When C<sub>6</sub>H<sub>16</sub>B<sub>2</sub>Cl<sub>4</sub>N<sub>2</sub> (P-1, triclinic) is calculated with r2SCAN+D3(BJ)-ATM, the calculated smallest direct gap is 6.553 eV.
We ran r2SCAN meta-GGA on BaRh<sub>2</sub>Zn<sub>3</sub> (Cmcm, orthorhombic) and found that its volume is 19 Å³ per atom.
When an Al substitutional on Si in SrGa<sub>2</sub>Si<sub>2</sub>O<sub>8</sub> (P2<sub>1</sub>/c, monoclinic) (4e (0.06, 0.08, 0.74)) is calculated with r2SCAN with HSE06 band edges (remark: further charges may be stable), the zero phonon line (electron capture at charge 0) is 3.86 eV, the relaxation energy (electron capture at charge 0) is 1.35 eV, the mean phonon energy (electron capture at charge 0) is 62 meV, the lower bound on the Huang Rhys factor (electron capture at charge 0) is 21.7, the classical barrier to nonradiative capture (electron capture at charge 0) is 1.16 eV and the emission peak if radiative (electron capture at charge 0) is 2.51 eV.
We ran HSE06 hybrid DFT on an Au substitutional on Ti in a-O<sub>0.6667</sub>Ti<sub>0.3333</sub> (site-averaged) (remark: this method failed its lab check; a learned potential made the glass) and found that its effective correlation energy U (charge -2) is -0.45 eV.